Simulation summary

We ran PBE0 on rhombohedral lutetium cadmium fluoride LuCdF₅ (space group R3̄) and found that its cell volume (hexagonal axes) is 1663 Å³, its number of formula units Z is 18 and its volume per atom is 13.20 Å³.
We ran DFT-HSE06 on LiAg24Sr7F48 (space group Cmm2) and found that its conventional cell volume (160 atoms) is 2779 Å³.